{"compound": "LiNpSnCl6", "space_group": "P-31c, trigonal", "method": "r2SCAN+rVV10", "energy above hull [meV/atom]": 82, "cohesive energy [eV/atom]": 3.91, "density [g/cm³]": 3.95, "formation energy with spin-orbit coupling [eV/atom]": -1.892}